## Cr5Te6 [R-3]
r2SCAN results
volume of the conventional unit cell (hexagonal axes, 33 atoms): 815.1 Å³